We ran r2SCAN+rVV10 shifted to the HSE06 gap on C$_{15}$H$_{13}$BrCl$_2$N$_2$O$_3$ (P$\bar{1}$, no. 2) and found that its long-wavelength limit of the optical refractive index n$_∞$ is 1.81, its ε$_{inf}$ is 3.28, its refractive index n (λ = 589 nm) is 1.86, its static electronic birefringence is 0.417, its birefringence value (Δn) at λ = 589 nm is 0.472 and its Abbe no. is 20. When SnGaSrH (P3m1, no. 156) is calculated with r2SCAN shifted to the HSE06 gap, the long-wavelength limit of the optical refractive index n$_∞$ is 3.61, the ε$_{inf}$ is 13.1, the refractive index n (λ = 589 nm) is 4.65, the static electronic birefringence is 0.697, the birefringence value (Δn) at λ = 589 nm is 1.007 and the optical absorption edge at 1 μm⁻¹ (direct transitions only) is 1.25 eV. When KScGeCl6 (P-31c) is calculated with r2SCAN+rVV10 shifted to the HSE06 gap, the long-wavelength limit of the optical refractive index n$_∞$ is 1.85, the ε$_{inf}$ is 3.42, the refractive index n (λ = 589 nm) is 1.90, the static electronic birefringence is 0.077, the birefringence value (Δn) at λ = 589 nm is 0.097 and the Abbe no. is 21. We ran r2SCAN shifted to the HSE06 gap on V$_2$YbRb$_3$O$_8$ (P$\bar{3}$m1, no. 164) and found that its long-wavelength limit of the optical refractive index n$_∞$ is 1.72, its ε$_{inf}$ is 2.94, its refractive index n (λ = 589 nm) is 1.73, its static electronic birefringence is 0.031, its birefringence value (Δn) at λ = 589 nm is 0.030 and its Abbe no. is 53. When alpha-Mo$_3$Bi$_2$O$_{12}$ is calculated with r2SCAN shifted to the HSE06 gap, the long-wavelength limit of the optical refractive index n$_∞$ is 2.30, the ε$_{inf}$ is 5.30, the refractive index n (λ = 589 nm) is 2.40, the static electronic birefringence is 0.115, the birefringence value (Δn) at λ = 589 nm is 0.145 and the Abbe no. is 17. When BeRbAsO$_4$ (Pna2$_1$, no. 33) is calculated with r2SCAN shifted to the HSE06 gap, the long-wavelength limit of the optical refractive index n$_∞$ is 1.62, the ε$_{inf}$ is 2.62, the refractive index n (λ = 589 nm) is 1.63, the static electronic birefringence is 0.004, the birefringence value (Δn) at λ = 589 nm is 0.005 and the Abbe no. is 65. We ran r2SCAN shifted to the HSE06 gap on BaLi$_2$SiS$_4$ (I$\bar{4}$2m, no. 121) and found that its long-wavelength limit of the optical refractive index n$_∞$ is 2.09, its ε$_{inf}$ is 4.37, its refractive index n (λ = 589 nm) is 2.16, its static electronic birefringence is 0.000, its birefringence value (Δn) at λ = 589 nm is 0.000 and its Abbe no. is 24. When SnTl$_2$TeO$_6$ (P$\bar{3}$1c, no. 163) is calculated with r2SCAN+rVV10 shifted to the HSE06 gap, the long-wavelength limit of the optical refractive index n$_∞$ is 2.09, the ε$_{inf}$ is 4.36, the refractive index n (λ = 589 nm) is 2.18, the static electronic birefringence is 0.043, the birefringence value (Δn) at λ = 589 nm is 0.053 and the Abbe no. is 14. We ran r2SCAN+rVV10 shifted to the HSE06 gap on Na2HfCl6 (R-3) and found that its long-wavelength limit of the optical refractive index n$_∞$ is 1.74, its ε$_{inf}$ is 3.03, its refractive index n (λ = 589 nm) is 1.77, its static electronic birefringence is 0.012, its birefringence value (Δn) at λ = 589 nm is 0.012 and its Abbe no. is 33. When K$_4$HBrCl$_2$ (P2/m, no. 10) is calculated with r2SCAN+rVV10 shifted to the HSE06 gap, the long-wavelength limit of the optical refractive index n$_∞$ is 1.57, the ε$_{inf}$ is 2.47, the refractive index n (λ = 589 nm) is 1.60, the static electronic birefringence is 0.002, the birefringence value (Δn) at λ = 589 nm is 0.003 and the Abbe no. is 33. When YSb$_5$O$_{12}$ (R$\bar{3}$m, no. 166) is calculated with r2SCAN shifted to the HSE06 gap, the long-wavelength limit of the optical refractive index n$_∞$ is 2.00, the ε$_{inf}$ is 4.00, the refractive index n (λ = 589 nm) is 2.05, the static electronic birefringence is 0.005, the birefringence value (Δn) at λ = 589 nm is 0.000 and the Abbe no. is 30. We ran r2SCAN shifted to the HSE06 gap on ThCuNaS$_3$ (Cmcm, no. 63) and found that its long-wavelength limit of the optical refractive index n$_∞$ is 2.38, its ε$_{inf}$ is 5.68, its refractive index n (λ = 589 nm) is 2.53, its static electronic birefringence is 0.207, its birefringence value (Δn) at λ = 589 nm is 0.251 and its Abbe no. is 12.